DFT results

crystal & symmetry & method & result \\
\hline
β-MoNi4 & - & DFT-PBEsol & cell volume V (Z = 2) 112.2 Å³ \\
tetragonal F & I4/mmm & vdW-DF3-opt1 & unit cell volume (2 atoms) 20.92 Å³ \\
triclinic C8H12Br2N5ORe & P-1 & r²SCAN+rVV10 & volume of the conventional unit cell 700.1 Å³; number of formula units Z 2 \\
tetragonal Cu2BeGeTe4 & I-4 & r²SCAN+rVV10 & volume of the conventional unit cell 403.7 Å³; number of formula units Z 2 \\